DFT results

vdW-DF-C09 gives a Cl6 In1 Li2 Rb1(11-20) slab (R-3) (t_film = 6.4 Å) (remark: doubtful: it includes the strain energy of another functional's geometry) a surface energy γ of 0.30 J m⁻².